## L10 MnPd [P4/mmm]
DFT (r2SCAN) results
energy above hull (E_hull): 0.0 meV per atom
cohesion energy: 4.21 eV per atom
electronic DOS g(E_F): 0.11 per eV per atom
bare Sommerfeld coefficient: 0.54 mJ/(mol K²)
mass per unit volume: 9.12 g/cm^3